Simulation summary

crystal & symmetry & system & experiment & theory & remark & result \\
\hline
monoclinic Pt3PdSb2 & C2/m, no. 12 & - & - & DFT (r2SCAN) & - & distance to the convex hull 94 meV/atom; atomisation energy per atom 4.65 eV per atom; D(E_F) 0.34 per eV per atom; bare Sommerfeld coefficient 4.74 mJ/(mol K²); D_calc 14.23 g/cm³; E_form (SOC) -0.237 eV per atom \\
rhombohedral niobium indium carbide (Nb2InC) & R-3m, no. 166 & - & Nb2InC (P63/mmc): Sommerfeld coefficient = 12.6 mJ/(mol K²) (polycrystal, low-temperature heat capacity) & PBEsol+DMFT & - & γ_el 4.828 mJ/(mol K²) \\
tetragonal SnAlRu2 & P4/mmm, no. 123 & - & - & PBEsol+DMFT & - & γ_el 3.368 mJ/(mol K²) \\
monoclinic TaSc2MgN4 & P2/m, no. 10 & - & - & DFT (r2SCAN) & - & distance to the convex hull 27 meV/atom; atomisation energy per atom 6.37 eV per atom; D(E_F) 0.15 per eV per atom; bare Sommerfeld coefficient 2.80 mJ/(mol K²); D_calc 6.76 g/cm³; E_form (SOC) -1.757 eV per atom \\
tetragonal NiRb2Br5 & I4mm, no. 107 & - & - & PBEsol+DMFT & - & γ_el 32.112 mJ/(mol K²) \\
tetragonal AgCu3Y2Ge4 & P-4m2, no. 115 & - & - & DFT (r2SCAN) & - & distance to the convex hull 74 meV/atom; atomisation energy per atom 4.28 eV per atom; D(E_F) 0.37 per eV per atom; bare Sommerfeld coefficient 8.6 mJ/(mol K²); D_calc 7.27 g/cm³ \\
orthorhombic Al2MnGe & Cmcm, no. 63 & (001) slab, film thickness 15.7 Å & - & PBEsol+DMFT & - & γ_el 10.188 mJ/(mol K²) \\
tetragonal Y5SbTe4 & I4/mmm, no. 139 & - & - & r2SCAN+rVV10 & - & distance to the convex hull 22 meV/atom; atomisation energy per atom 4.99 eV per atom; D(E_F) 0.45 per eV per atom; bare Sommerfeld coefficient 10.5 mJ/(mol K²); D_calc 6.13 g/cm³; E_form (SOC) -1.529 eV per atom \\
tetragonal Pr3Si6N11 & P4bm, no. 100 & - & - & DFT (r2SCAN) & - & constant-volume heat capacity at 50 K 36 J/(mol K); constant-volume heat capacity at 100 K 104 J/(mol K); constant-volume heat capacity at 200 K 224 J/(mol K); constant-volume heat capacity at 298 K 310 J/(mol K); constant-volume heat capacity at 600 K 428 J/(mol K); constant-volume heat capacity at 1000 K 470 J/(mol K) \\
Cu4GaAl & C2/m & - & - & DFT (r2SCAN) & - & distance to the convex hull 36 meV/atom; atomisation energy per atom 3.81 eV per atom; D(E_F) 0.22 per eV per atom; bare Sommerfeld coefficient 3.06 mJ/(mol K²); D_calc 7.84 g/cm³ \\
La2Pd3AuGa4 & P-4m2 & - & - & DFT (r2SCAN) & - & distance to the convex hull 10 meV/atom; atomisation energy per atom 4.33 eV per atom; D(E_F) 0.63 per eV per atom; bare Sommerfeld coefficient 14.8 mJ/(mol K²); D_calc 8.94 g/cm³; E_form (SOC) -0.842 eV per atom \\
monoclinic NiCoC2 & Pm, no. 6 & - & - & PBEsol+DMFT & - & γ_el 9.180 mJ/(mol K²) \\
tetragonal SnPd4SrP2 & P4/mmm, no. 123 & - & - & DFT (r2SCAN) & - & distance to the convex hull 49 meV/atom; atomisation energy per atom 4.25 eV per atom; D(E_F) 0.39 per eV per atom; bare Sommerfeld coefficient 7.44 mJ/(mol K²); D_calc 7.89 g/cm³; E_form (SOC) -0.720 eV per atom \\
Y3Rh2Ag & P4/mmm & -1.5% biaxial strain in the (001) plane & - & PBEsol+DMFT & - & γ_el 8.742 mJ/(mol K²) \\
orthorhombic Bi3Pd13 & Amm2, no. 38 & - & - & DFT (r2SCAN) & - & distance to the convex hull 25 meV/atom; atomisation energy per atom 3.94 eV per atom; D(E_F) 0.41 per eV per atom; bare Sommerfeld coefficient 15.7 mJ/(mol K²); D_calc 12.47 g/cm³; E_form (SOC) -0.139 eV per atom \\
tetragonal CoRhCaP2 & I-4m2, no. 119 & (100) slab, film thickness 3.9 Å & - & PBEsol+DMFT & - & γ_el 11.720 mJ/(mol K²) \\
a-Cu43B30Ni16Zr11 & - & - & - & DFT (r2SCAN) & a learned potential made the glass & total DOS at the Fermi level 0.37 per eV per atom; bare electronic specific heat coefficient 1.06 ×10⁻⁴ k_B/K per atom \\
tetragonal CuNb5 & P4/mmm, no. 123 & - & - & DFT (r2SCAN) & - & distance to the convex hull 50 meV/atom; atomisation energy per atom 5.96 eV per atom; D(E_F) 1.01 per eV per atom; bare Sommerfeld coefficient 14.28 mJ/(mol K²); D_calc 8.61 g/cm³ \\
orthorhombic Zn3BaO4 & Pmn21, no. 31 & - & - & PET-MAD, harmonic, on a structure that the potential relaxed and DFT didn't & - & ω_upper/ω_lower of the lowest phonon gap (MLIP, 1 if none) 1.1; vibrational zero-point energy calculated with a machine learning force field 52.8 meV/atom; harmonic lattice entropy at 298 K from ML force field phonons 197.6 J/(mol K) \\
trigonal WNbSiC3 & P3m1, no. 156 & -0.8% equibiaxial strain in (10-10) & - & PBEsol+DMFT & - & γ_el 6.372 mJ/(mol K²) \\
orthorhombic Ce3LaSe4 & Cmmm, no. 65 & - & - & r2SCAN+rVV10 & - & distance to the convex hull 1 meV/atom; atomisation energy per atom 5.68 eV per atom; D(E_F) 0.85 per eV per atom; bare Sommerfeld coefficient 16.08 mJ/(mol K²); D_calc 6.63 g/cm³ \\
tetragonal GaNiGe & P4/nmm, no. 129 & - & - & PBEsol+DMFT & - & γ_el 2.817 mJ/(mol K²) \\
tetragonal PdRu & P4/nmm, no. 129 & - & - & DFT (r2SCAN) & - & distance to the convex hull 79 meV/atom; atomisation energy per atom 5.12 eV per atom; D(E_F) 1.00 per eV per atom; bare Sommerfeld coefficient 4.72 mJ/(mol K²); D_calc 12.1 g/cm³ \\
GdPaO4 & I41/amd & - & - & harmonic phonons (r2SCAN, with PBEsol's Born charges) & - & band-edge frequency ratio f_upper/f_lower of the first phononic bandgap calculated with r2SCAN (1 if no gap exists) 1.01; zero-point energy (r2SCAN) 59.0 meV/atom; S_vib(298 K, r2SCAN) 127.8 J/(mol K); harmonic heat capacity C_V at 298 K (r2SCAN) 120.6 J/(mol K) \\
non-crystalline Si0.67La0.2Zr0.13O1.051N0.566 & - & - & - & r2SCAN+rVV10 & a learned potential made the glass & vibrational entropy at 300 K 1.90 k_B per atom; ZPE 92.0 meV/atom \\
monoclinic LaCa2 & C2/m, no. 12 & - & - & DFT (r2SCAN) & - & distance to the convex hull 26 meV/atom; atomisation energy per atom 2.67 eV per atom; D(E_F) 0.83 per eV per atom; bare Sommerfeld coefficient 5.88 mJ/(mol K²); D_calc 2.93 g/cm³ \\
tetragonal Co2CaSi2 & I4/mmm, no. 139 & - & - & DFT (r2SCAN) & - & vib. entropy (50 K) 3.5 J/(mol K); vib. entropy (100 K) 23.0 J/(mol K); vib. entropy (200 K) 71.5 J/(mol K); vib. entropy (298 K) 111.5 J/(mol K); vib. entropy (600 K) 192.0 J/(mol K); vib. entropy (1000 K) 254.0 J/(mol K) \\
a-Ti51Hf26Nb18Al5 & - & - & - & DFT (r2SCAN) & a learned potential made the glass; some cells are partly ordered & total DOS at the Fermi level 1.1 per eV per atom; bare electronic specific heat coefficient 3.1 ×10⁻⁴ k_B/K per atom \\
monoclinic Pu2PaK3S6 & C2/m, no. 12 & - & - & r2SCAN+rVV10 & - & distance to the convex hull 6 meV/atom; atomisation energy per atom 4.87 eV per atom; D(E_F) 0.61 per eV per atom; bare Sommerfeld coefficient 17.4 mJ/(mol K²); D_calc 5.31 g/cm³; E_form (SOC) -1.896 eV per atom \\
tetragonal CrSiSe2F & P4/mmm, no. 123 & - & - & DFT (r2SCAN) & - & distance to the convex hull 692 meV/atom; atomisation energy per atom 3.47 eV per atom; D(E_F) 0.47 per eV per atom; bare Sommerfeld coefficient 5.50 mJ/(mol K²); D_calc 4.85 g/cm³ \\
orthorhombic Ir2La3Si3 & Cmcm, no. 63 & - & - & DFT (r2SCAN) & - & distance to the convex hull 92 meV/atom; atomisation energy per atom 5.94 eV per atom; D(E_F) 0.66 per eV per atom; bare Sommerfeld coefficient 12.48 mJ/(mol K²); D_calc 8.20 g/cm³; E_form (SOC) -0.937 eV per atom \\
cubic WV2Ti & Fm-3m, no. 225 & - & - & DFT (r2SCAN) & - & distance to the convex hull 24 meV/atom; atomisation energy per atom 5.52 eV per atom; D(E_F) 0.93 per eV per atom; bare Sommerfeld coefficient 8.80 mJ/(mol K²); D_calc 9.23 g/cm³; E_form (SOC) -0.016 eV per atom \\